Computed values

| compound | space group | case | observed | functional | remark | result |
|---|---|---|---|---|---|---|
| PdTi2Zn2 | Cmmm, No. 65 | - | - | DFT-r2SCAN | metallic, and in good metals electrons carry most of the heat | bulk-to-shear modulus ratio 2.57; longitudinal elastic wave velocity (vl) 5.18 km s⁻¹; transverse sound velocity 2.62 km s⁻¹; average elastic wave velocity vm 2.94 km s⁻¹; TD 353 K; minimum lattice thermal conductivity 0.95 W/mK |
| CaSnO3 | Pnma | - | thermal conductivity 3.27 W/(m K) (318.7 K, specimen density 5.08 g/cm3, 0.57% water absorption) | Boltzmann equation in r2SCAN | - | fractional contribution of intermode tunnelling to κph at T = 300 K from the phonon Boltzmann equation in r2SCAN 7.85 %; κL anisotropy (max/min) at 300 K from the r²SCAN phonon BTE 1.07; lattice thermal conductivity along the least conductive direction at 300 K (r2SCAN) 6.60 W/mK; ⟨Γ/ω⟩ (phonon BTE, r2SCAN, 300 K) 1.96 %; κl,avg (300 K, phonon BTE, r2SCAN) 6.84 W/mK |
| Ge4MgO12V2 | P1, No. 1 | - | - | r2SCAN+U | - | formation energy -2.17 eV per atom |
| NpPbS4Tl2 | P2/m, No. 10 | - | - | r2SCAN+rVV10 | - | modulus of the Np atomic spin moment with SO coupling 2.80 μ_B |
| palladium nitrate | P21/c, No. 14 | F(O) center, site 4e at 0.03 0.19 0.21 | - | r2SCAN+rVV10 with HSE06 band edges | further charges may be stable | E(0/1-) - E_VBM 2.01 eV; E_CBM - E(0/1-) 1.53 eV |
| Br8GePbSn2 | P2/m, No. 10 | - | - | r2SCAN+rVV10 | - | Ge quadrupolar coupling constant CQ (absolute value) 3.53 MHz; highest-frequency Ge NQR line 0.567 MHz |
| silver copper sulfide | Pnma, No. 62 | Cl(S) center | - | DD-RSH-CAM | - | E(1+/1-) - E_VBM 1.01 eV; E_CBM - E(1+/1-) 0.34 eV |
| Pnma MoO3(100) on Fd-3m La2Zr2O7(110) | - | - | - | r2SCAN+rVV10 with HSE06 band edges | - | valence band discontinuity ΔEv (positive if higher in MoO3) -1.87 eV; conduction band discontinuity ΔEc (positive if higher in MoO3) -4.21 eV |
| AgB2LaNa2O6 | P21/c, No. 14 | - | - | DFT-HSE06 | - | calculated E_gap 4.15 eV |
| Mo2O8U | Pban, No. 50 | - | - | DFT-r2SCAN | - | net magnetization 0.00 μB/atom |
| Ba3Nb2O7 | I4/mmm, No. 139 | - | - | DFT-r2SCAN | - | rms displacement of Ba along c at 298 K 0.075 Å; Ba RMS displacement ⊥ c at 298 K 0.083 Å; rms displacement of Nb along c at 298 K 0.062 Å; Nb RMS displacement ⊥ c at 298 K 0.055 Å; rms displacement of O along c at 298 K 0.081 Å; O RMS displacement ⊥ c at 298 K 0.084 Å |
| PtAg3Zn4 | P4/mmm | - | - | DFT-r2SCAN | - | cell volume per atom 15.2 Å³ per atom |
| Al2NP | P-4m2, No. 115 | - | - | PBEsol+D4 | - | calculated minimum direct band gap 1.741 eV |
| AgZr2 | I4/mmm, No. 139 | - | - | r2SCAN+rVV10 | - | atomisation energy per atom 5.14 eV per atom |
| AgAl2Cu2 | P3m1, No. 156 | - | - | PET-MAD-S 1.6 (machine-learned potential) | - | bulk elastic modulus 107 GPa |
| FeLaO4 | P-1, No. 2 | - | - | r2SCAN+U | - | ∂Eg/∂p 26.5 meV/GPa; calculated ∂Eg/∂(ln V) -2.93 eV; calculated aV (lowest direct gap) -2.84 eV; slope of ln(magnetic moment) vs. ln(volume) 0.21; B 111 GPa |
| GaMnO5Y | Pbam, No. 55 | - | - | r2SCAN+U | - | formation energy -2.71 eV per atom |
| C8H12Br4CuN6 | P21/c, No. 14 | - | - | r2SCAN+rVV10 | - | net magnetization 0.00 μB/atom |
| NiPd4Pt | P2/m, No. 10 | - | - | DFT-r2SCAN | - | N(EF) with SOC 1.10 per eV per atom |
| Al2Ga4Sr3 | C2/m, No. 12 | - | - | DFT-r2SCAN | - | real part of the dielectric constant at a wavelength of 633 nm 6.9; ε″(633 nm) 26 |
| Ba2Mn2OSb2 | P63/mmc, No. 194 | - | - | r2SCAN+rVV10 | - | lattice vibrational free energy at 50 K 28 meV/atom; lattice vibrational free energy at 100 K 23 meV/atom; lattice vibrational free energy at 200 K 0.0 meV/atom; lattice vibrational free energy at 298 K -34 meV/atom; lattice vibrational free energy at 600 K -182 meV/atom; lattice vibrational free energy at 1000 K -436 meV/atom |
| Ba2AgIn | P21/m | - | - | DFT-r2SCAN | - | interband part of Im ε(ω) at a photon energy of 0.5 eV 48; interband part of Im ε(ω) at a photon energy of 0.75 eV 43; interband part of Im ε(ω) at a photon energy of 1 eV 24; interband part of Im ε(ω) at a photon energy of 1.25 eV 22; interband part of Im ε(ω) at a photon energy of 1.5 eV 17; interband part of Im ε(ω) at a photon energy of 2 eV 11 |
| Br8K6Sr | Fm-3m, No. 225 | - | - | DFT-HSE06 | - | calculated E_gap 5.79 eV |
| BaMgSrTe3 | Pnma, No. 62 | - | - | r2SCAN+rVV10 | - | ΔE_hull 31 meV/atom; E_coh per atom 3.95 eV per atom; density 4.95 g cm⁻³; energy of formation including the spin-orbit interaction -1.692 eV per atom |
| GeSb2Te4 | R3m | Te on Sb's site, site 3a at 0 0 0.24, in the growth that favours it most | - | r2SCAN+rVV10 with HSE06 band edges | further charges may be stable | formation energy with the Fermi level at midgap 0.78 eV |
| InNaOS | Pmc21, No. 26 | - | - | r2SCAN shifted to the HSE06 gap | - | threshold energy for direct absorption of 1 per micrometer 3.24 eV; calculated excess of the optical onset over the energy gap 0.07 eV; threshold energy for direct absorption of 10 per micrometer 3.84 eV; coefficient of direct absorption for 589 nm light 0.00 per μm; theoretical maximum power conversion efficiency of a 0.5 μm thick solar cell from direct absorption 2.6 % |
| PbCd(CO3)2 | R-3 | - | - | DFT-r2SCAN | - | r2SCAN band gap without spin-orbit coupling 3.89 eV |
| CdMg4Te8Zn3 | C2, No. 5 | - | - | TM | doubtful: it includes the strain energy of another functional's geometry | formation energy -0.58 eV per atom |
| strontium pyrovanadate | C2/m, No. 12 | Vac(O) center, site 2c at 0 0 0.5 | - | DFT-HSE06 | further charges may be stable | E(2+/1+) - E_VBM 3.65 eV; E_CBM - E(2+/1+) 1.25 eV; E(1+/0) - E_VBM 4.26 eV; E_CBM - E(1+/0) 0.63 eV |
| a-C0.48B0.26N0.26 (3.254 g/cc) | - | - | - | r2SCAN+rVV10 | a learned potential made the glass; the glass is under strong stress | specific heat capacity in the harmonic approximation at 500 K 1.25 J/g·K; specific heat capacity in the harmonic approximation at 600 K 1.42 J/g·K |
| AsBa6I3Pt2 | C2/m, No. 12 | - | - | r2SCAN+rVV10 | - | product of resistivity and electron mean free path along the least favourable axis 84.2 ×10⁻¹⁶ Ω m²; spin polarization of the current 23 % |
| Ruddlesden-Popper Ba2PbO4 | I4/mmm | electrons | - | HSE06 + spin-orbit coupling | - | maximum S²σ/τ at 900 K for abs(S) ≥ 100 μV/K 14 ×10¹⁰ W/(m K² s) |